Simulation summary

formula, functional, shear modulus (Hill average) [GPa], Young's modulus (Hill average) [GPa], elastic constant C11 [GPa], elastic constant C12 [GPa], elastic constant C13 [GPa], elastic constant C33 [GPa]
alpha-silver gallium oxide, PET-OMAD-S (machine-learned potential), 46.18, 125.5, 233.2, 84.61, 77.93, 418.9